Y2Zn2In3 (No. 63) | r2SCAN | cell volume: 646.5 Å³ | number of formula units Z: 4
LiNb2CS2 (No. 164) | r2SCAN | volume of the conventional unit cell: 86.34 Å³ | number of atoms in the cell: 6 | volume per atom: 14.39 Å³
vanadyl phosphate (No. 176) | r2SCAN | volume of the unit cell (Z = 2): 185.2 Å³ | volume per atom: 13.23 Å³
RuNi3Si8 (No. 123) | r2SCAN | cell volume: 160.8 Å³ | number of formula units Z: 1
LaInBi (No. 109) | r²SCAN+rVV10 | unit-cell volume (Z = 4): 387.1 Å³ | volume per atom: 32.26 Å³
HfRhPt (No. 44) | HSE06 (remark: doubtful: it relaxed to a cell whose proportions differ from the given one's by over 8%) | cell volume: 100.1 Å³ | number of formula units Z: 2 | volume per atom: 16.69 Å³
Ni2PdSe4 (Cmmm) | HISS | volume of the conventional unit cell: 248.0 Å³ | number of formula units Z: 2
SrZrAs2O8 (C2/m) | r2SCAN | unit cell volume: 360.9 Å³ | number of formula units Z: 2
CdPtCl6 (R-3m) | PET-MAD-S 1.6+D3(BJ) (machine-learned potential) | unit-cell volume (hexagonal axes, 24 atoms): 717.5 Å³
Cs2TeBr4I2 (No. 139) | LAK | unit cell volume (18 atoms): 733.8 Å³
MnIr2Pt (No. 123) | r2SCAN | cell volume: 57.00 Å³ | number of formula units Z: 1 | volume per atom: 14.25 Å³
Cu2UCl6 (P-62m) | r²SCAN+rVV10 | unit cell volume (Z = 1): 193.4 Å³
BeHg2ZnTe4 (No. 115) | PBEsol | unit cell volume (8 atoms): 234.9 Å³ | volume per atom: 29.37 Å³
tungsten trisulfide (No. 191) | r2SCAN | unit cell volume (Z = 3): 331.0 Å³
MnCo2B4 (No. 71) | PBEsol | unit cell volume: 104.5 Å³ | number of atoms in the cell: 14
Hf5Ga2Ge3 (R-3m) | PBEsol | cell volume V (hexagonal axes): 592.5 Å³ | number of atoms in the cell: 30